Computed values

CaGe₃S₄ in Pm
functional: GW (G0W0 from r2SCAN)
calculated lowest direct bandgap: 1.082 eV